## Na2TaVS4 [P-6, #174]
r²SCAN results
hole mass (harmonic mean over directions): 1.500 m_e
energy relative to the P-6m2 order: -2.579 meV/atom

## ZrSiS(001) deposited on Ba2SnO4(001)
r²SCAN+rVV10 results
shortest distance across: 3.25 Å
interface dipole: 1.05 eV

## Zn0.55Ga0.28Zr0.17O1.31 glass
r²SCAN+rVV10 results
remark: a learned potential made the glass
density: 5.430 g/cm³
Young's modulus: 97.470 GPa
mean coordination of the cations: 4.597
mean bond length: 1.986 Å
formation energy: -2.141 eV/atom

## Ca2RhPd3Sn4 [P-4m2]
r²SCAN results
unscreened plasma energy of free electrons: 4.45 eV
least unscreened plasma energy over polarisations: 2.47 eV
lowest plasmon: 12.49 eV
plasmonic quality −ε1/ε2 at 633 nm: 0.91
sunlight absorbed by an opaque piece: 35 %
daylight through a 10 nm film: 40 %

## CoMo2S4 [C2/c, #15]
r²SCAN results
field gradient Vzz (Co): 5.97 ×10²¹ V/m²
field gradient's asymmetry (Co): 0.26
quadrupole coupling size (Co): 60.6 MHz
highest NQR line (Co): 12.9 MHz

## ordered BeSiAs0.5P1.5 [C2, #5], Li-for-Be substitution (Li_Be)
DD-RSH-CAM results
transition level above valence band (0/-1): 0.06 eV
transition level below conduction band (0/-1): 1.69 eV

## MnP2S8 [P-1]
r²SCAN+rVV10 results
energy above hull: 62 meV/atom
cohesive energy: 3.51 eV/atom
density: 2.56 g/cm³

## Y10PtIn3 [P63/mmc, #194]
r²SCAN results
electrons outside the atoms per formula unit: 0.55

## ordered Ga0.8Al0.2As0.6Sb0.4 [Imm2, #44]
HSE06 results
calculated band gap: 1.0 eV

## CsTlHfCl6 [P-31c, #163]
r²SCAN+rVV10 results
formation energy: -2.0 eV/atom

## Sr3Au2Zn2P4 [P-3m1]
r²SCAN results
interband ε2 (0.5 eV): 10
interband ε2 (0.75 eV): 5.8
interband ε2 (1 eV): 3.5
interband ε2 (1.25 eV): 3.0
interband ε2 (1.5 eV): 2.7
interband ε2 (2 eV): 4.6

## orthorhombic-I zirconium dioxide, missing Zr atom (v_Zr), in the growth that favours it most
r²SCAN with HSE06 band edges results
remark: further charges may be stable
formation energy with Fermi level at valence band top (charge +2): 4.44 eV
formation energy with Fermi level at valence band top (charge +1): 5.52 eV
formation energy with Fermi level at valence band top (charge 0): 6.78 eV
formation energy with Fermi level at valence band top (charge -1): 8.25 eV
formation energy with Fermi level at valence band top (charge -2): 10.22 eV
formation energy with Fermi level at valence band top (charge -4): 13.92 eV

## Zr5S2 [C2/c, #15]
r²SCAN results
elastic constant (C11): 198 GPa
elastic constant (C12): 76.3 GPa
elastic constant (C13): 96.1 GPa
elastic constant (C22): 188 GPa
elastic constant (C23): 96.7 GPa
elastic constant (C33): 210 GPa

## HfGa2-type TiAl2
r²SCAN results
reflectance (450 nm): 48 %
reflectance (550 nm): 54 %
reflectance (633 nm): 55 %
reflectance (650 nm): 55 %

## TmAgP2Se6 [P-31c, #163]
r²SCAN+rVV10 results
elastic constant (C11): 70.2 GPa
elastic constant (C12): 31.6 GPa
elastic constant (C13): 10.6 GPa
elastic constant (C33): 30.0 GPa
elastic constant (C44): 10.9 GPa
elastic constant (C15): -4.0 GPa

## NdNi2In [Pmma, #51]
r²SCAN results
field gradient Vzz (In): 5.83 ×10²¹ V/m²
field gradient's asymmetry (In): 0.06
quadrupole coupling size (In): 109 MHz
highest NQR line (In): 18.1 MHz